W-N-Pd glass (39 at.% N and 5 at.% Pd, balance W) by DFT (r2SCAN) (remark: a learned potential made the glass; this method failed its lab check) => total thermal conductivity at 300 K 3.40 W/(m K), electronic thermal conductivity at 300 K 2.87 W/(m K), vibrational thermal conductivity at 300 K 0.52 W/(m K)
Ni-Zr glass (33 at.% Zr, balance Ni) by DFT (r2SCAN) (remark: a learned potential made the glass; some cells are partly ordered; this method failed its lab check) => total thermal conductivity at 300 K 5.17 W/(m K), electronic thermal conductivity at 300 K 4.44 W/(m K), vibrational thermal conductivity at 300 K 0.73 W/(m K)